Simulation summary

When Ca3Ni7B2 (calcium nickel boride) (space group R-3m) is calculated with r²SCAN, the calculated bandgap energy is 0.00 eV. When LaAg(SeO4)2 (space group P-1) is calculated with r²SCAN, the bulk elastic modulus is 58 GPa. When conduction-band electrons in CuInTeS (space group I212121) is calculated with r2SCAN+SOC (remark: The undoped crystal's own electrons and holes change the coefficient by 10 μV/K or more up to 10¹⁸ per cm³ at 600 K and up to 10¹⁹ at 900 K, and the second set's often at heavier doping and lower temperature too. Those values hang on the gap, and on giving electrons and holes the same relaxation time. r2SCAN usually makes a gap too narrow. HSE06 gives these bands a gap of 0.71 eV), the maximum power factor divided by relaxation time at 300 K is 0.92 ×10¹⁰ W/(m K² s), the maximum power factor divided by relaxation time at 600 K is 5.1 ×10¹⁰ W/(m K² s) and the maximum power factor divided by relaxation time at 900 K is 13 ×10¹⁰ W/(m K² s). When ordered Cu2In0.5Ga0.5 (space group C2/m) is calculated with r²SCAN, the spectral width of the hyperbolic regime is 0.00 eV and the average interband dielectric loss factor ε″ over the 800–2500 nm band is 29.